W6TlBr9Cl4 (No. 44); r2SCAN+rVV10; crystallographic density Dx 6.43 g/cc; decomposition energy (negative if stable) 33 meV per atom; cohesive energy of the solid 4.25 eV per atom
Ni2O3 (R-3c); r2SCAN meta-GGA; crystallographic density Dx 6.17 g/cc; cohesive energy of the solid 4.63 eV per atom; electronic density of states at the Fermi level N(EF) 0.32 per eV per atom [experiment: Ni2O3 (phase not stated): density 4.83 g/cm³]
OsLiCs2O6 (No. 42); r2SCAN meta-GGA; crystallographic density Dx 5.57 g/cc; cohesive energy of the solid 4.21 eV per atom
Re3B (No. 12); r2SCAN meta-GGA; crystallographic density Dx 19.15 g/cc; cohesive energy of the solid 7.43 eV per atom; electronic density of states at the Fermi level N(EF) 0.504 per eV per atom [experiment: Re3B (Cmcm): density 19.4 g/cm³]
AlSbOF4 (No. 4); r2SCAN meta-GGA; crystallographic density Dx 4.17 g/cc; cohesive energy of the solid 4.78 eV per atom
MgNiCu4 (Cmmm); r2SCAN meta-GGA; crystallographic density Dx 7.73 g/cc; cohesive energy of the solid 3.68 eV per atom; electronic density of states at the Fermi level N(EF) 0.323 per eV per atom
TiCaN2 (No. 129); r2SCAN meta-GGA; crystallographic density Dx 3.58 g/cc; decomposition energy (negative if stable) -92 meV per atom; cohesive energy of the solid 5.73 eV per atom
Eu2TeF2 (I4/mmm); BEEF-vdW; crystallographic density Dx 6.63 g/cc